First-principles data

## monoclinic silver antimony disulfide (space group C2/c), space group Cc before optimization
DFT-r2SCAN results
energy difference ΔE with respect to the C2/c phase: 0.000 meV atom⁻¹